compound & space group & functional & result \\
\hline
DyZnIn & P63/mmc & DFT (r2SCAN) & closest Zn–In contact distance 2.66 Å; closest Dy–Zn contact distance 3.23 Å \\
monoclinic Tl2Au2UTe4 & C2/m & r2SCAN+rVV10 & closest Au–Te contact distance 2.74 Å; closest U–Te contact distance 3.05 Å; closest Tl–Te contact distance 3.37 Å \\
RbMnTe$_2$ & #119 & r2SCAN+rVV10 & closest Mn–Te contact distance 2.65 Å; closest Rb–Te contact distance 3.74 Å \\
Ti5In4Al & P4/mmm & DFT (r2SCAN) & closest Ti–Al contact distance 2.81 Å; nearest-neighbour In–In distance 2.94 Å; nearest-neighbour Ti–Ti distance 2.94 Å \\
La$_2$NiSn$_3$ & #8 & DFT (r2SCAN) & closest Ni–Sn contact distance 2.54 Å; closest La–Sn contact distance 3.22 Å \\
Li2C2N8·2H2O & P-1 & r2SCAN+rVV10 & closest O–H contact distance 0.99 Å; nearest-neighbour N–N distance 1.31 Å; closest C–N contact distance 1.34 Å; closest Li–O contact distance 1.97 Å \\
Sc$_3$Ru$_2$IrAl$_3$ & #189 & DFT (r2SCAN) & closest Ir–Al contact distance 2.56 Å; closest Ru–Al contact distance 2.58 Å; closest Sc–Ir contact distance 2.77 Å \\
TiAgZnIn & P4mm & DFT (r2SCAN) & closest Ag–Zn contact distance 2.73 Å; closest Ti–Zn contact distance 2.75 Å; nearest-neighbour In–In distance 2.99 Å \\